| crystal | symmetry | functional | result |
|---|---|---|---|
| BeO5Ti2 | Cmcm | r2SCAN | volume of the unit cell 328.6 Å³; number of formula units Z 4; volume per atom 10.27 Å³ |
| BiGeSbSe4 | I-4m2 | LDA | volume of the unit cell 362.1 Å³; number of atoms in the cell 14 |
| AgAuY3 | Cmcm | r2SCAN | volume of the unit cell 507.8 Å³; number of formula units Z 4 |
| La5SrZn6 | Cmmm | r2SCAN | volume of the unit cell 644.2 Å³; number of formula units Z 2 |
| cubic barium silicide | P4_132 | r2SCAN | volume of the unit cell (12 atoms) 305.7 Å³ |
| C20H11ClN2O2 | P-1 | r2SCAN+rVV10 | volume of the unit cell (Z = 2) 727.2 Å³ |
| Co2CuTi3 | P-3m1 | EAM (force field) | volume of the unit cell 86.07 Å³; number of formula units Z 1 |
| elemental magnesium (Mg) | Im-3m | PET-OMAD-S (machine-learned potential) | volume of the unit cell 44.81 Å³; number of atoms in the cell 2 |